compound; space group; theory; result
Al3As2InP2; I212121, #24; PBEsol; "unit-cell volume (32 atoms) 729.1 Å³; volume per atom 22.79 Å³"
MgMoBr6 (magnesium molybdenum bromide); R-3, #148; optB88-vdW; "unit-cell volume (hexagonal axes) 654.3 Å³; number of atoms in the cell 24"